Compound & Symmetry & System & Method & Refractive index at λ = 589 nm from the Bethe–Salpeter equation \\
\hline
tetragonal NaCaIrH$_6$ & P4/nmm, No. 129 & +0.8% biaxial strain in the (001) plane & HSE06+BSE & 2.124 \\